Compound, Symmetry, Case, Functional, Remark, Result
tetragonal BeMgP₄Sn₂, "I-42m, tetragonal", -, PET-OMat-S+D3(BJ) (machine-learned potential), -, formation enthalpy -0.3 eV atom⁻¹
TiO₂(101) [I4₁/amd] on top of PbSe(110), -, -, r2SCAN+rVV10 with HSE06 band edges, -, E_v(film) - E_v(substrate) -3.42 eV
hexagonal F₈K₃Re, "P6₃mc, hexagonal", -, r²SCAN, -, Re–F nearest-neighbor distance 1.93 Å; K–F nearest-neighbor distance 2.67 Å
rhombohedral Al4C3, R-3m, -, r2SCAN + spin-orbit coupling, -, Seebeck coefficient S of the undoped material at 900 K -655 uV/K
cubic AgPt₄Pu, "F-43m, cubic", -, r²SCAN, -, Pu-projected spin moment magnitude from a calculation with spin-orbit coupling 4.39 Bohr magnetons
rhombohedral F₃In, "R-3c, rhombohedral", "Zr-for-In substitution, growth conditions giving the lowest defect formation energy", r2SCAN with HSE06 band edges, further charges may be stable, ΔH_f (E_F = E_VBM + E_g/2) -2.15 eV
K2PdO2, Cmc21, -, r²SCAN, doubtful, electron effective mass m* 2.19 m0
orthorhombic Al₉Ga₂La₃, "Immm, orthorhombic", -, r²SCAN, -, ρλ along the worst axis 24.6 ×10⁻¹⁶ Ω m²